compound & symmetry & method & remark & ΔEf [eV per atom] \\
\hline
ordered PbSi1.5Ge2.5 & R3m, #160 & HSE06 & doubtful: it includes the strain energy of another functional's geometry & 0.22 \\